Simulation summary

formula & space group & case & method & remark & result \\
\hline
SeZn & - & interstitial Cr diffusion, zinc-blende, singly positive, unpaired electrons: 5 & RPA+ on HSE06's orbitals & this method missed its lab check & three-dimensional diffusion barrier 0.42 eV \\
cubic Si & Fd-3m & migration of the O_Si–Va_Si pair, diamond-cubic, singly negative, unpaired electrons: 1 & HSE06 hybrid DFT & The program warned of excitonic_instability at the lowest form or on the highest hop, so an electronic state may not be the lowest; In HSE06 the form with 3 unpaired electrons is 0.09 eV lower, and its own barrier is 2.28 eV & three-dimensional migration energy 1.77 eV; peak energy of the highest guest-atom jump 1.70 eV \\